First-principles data

Formula; Symmetry; Method; Real part of the dielectric function at 633 nm; Imaginary part of the dielectric constant at a wavelength of 633 nm
YScRh2; Fm-3m; r²SCAN; -4.1; 10